Calculated properties

Calculations on SnTa6Ti (#38) with DFT-r2SCAN yield an energy above hull of 75 meV/atom, a cohesive energy of 7.01 eV/atom, a states at Fermi level of 1.00 per eV per atom, an unenhanced Sommerfeld coefficient of 18.88 mJ/(mol K²), a density of 14.22 g/cm³ and a formation energy with spin-orbit coupling of -0.052 eV/atom.
Calculations on In4La5Sc4 (#87) with DFT-r2SCAN yield an energy above hull of 40 meV/atom, a cohesive energy of 3.91 eV/atom, a states at Fermi level of 0.67 per eV per atom, an unenhanced Sommerfeld coefficient of 20.7 mJ/(mol K²) and a density of 5.50 g/cm³.